DFT results

amorphous In0.8Nb0.2O1.7 on Si by dielectric-dependent PBE0 (remark: a learned potential made the glass; this method failed its lab check) -> calculated gate dielectric bandgap 3.499 eV
amorphous Mg0.9Nb0.1O1.15 on Si3Ge by dielectric-dependent PBE0 (remark: a learned potential made the glass; this method failed its lab check) -> calculated gate dielectric bandgap 5.755 eV
amorphous Ti0.9Y0.1O1.19N0.51 in contact with SiGe3 by dielectric-dependent PBE0 (remark: a learned potential made the glass; this method failed its lab check) -> calculated gate dielectric bandgap 3.129 eV
amorphous Si0.9Al0.1O0.43N1.01 in contact with 4H-SiC by dielectric-dependent PBE0 (remark: a learned potential made the glass) -> calculated gate dielectric bandgap 5.529 eV
amorphous Si0.5Y0.5O1.5N0.17 in contact with GaN by dielectric-dependent PBE0 (remark: a learned potential made the glass) -> calculated gate dielectric bandgap 6.504 eV
amorphous AlLaO3 on Si by dielectric-dependent PBE0 (remark: a learned potential made the glass; this method failed its lab check) -> calculated gate dielectric bandgap 6.142 eV
amorphous Tb0.8Ge0.2O1.16N0.29 in contact with 4H-SiC by dielectric-dependent PBE0 (remark: a learned potential made the glass; 4f levels left out) -> calculated gate dielectric bandgap 4.134 eV
amorphous Al0.7Ca0.3O1.35 on SiGe3 by dielectric-dependent PBE0 (remark: a learned potential made the glass; this method failed its lab check) -> calculated gate dielectric bandgap 6.869 eV
amorphous Si0.7Ti0.3O2 on GaN by dielectric-dependent PBE0 (remark: a learned potential made the glass) -> calculated gate dielectric bandgap 7.21 eV
amorphous Al2O3 in contact with InGaP2 by dielectric-dependent PBE0 (remark: a learned potential made the glass; this method failed its lab check) -> calculated gate dielectric bandgap 7.250 eV
amorphous Ge2In2O7 on GaN by dielectric-dependent PBE0 (remark: a learned potential made the glass) -> calculated gate dielectric bandgap 3.965 eV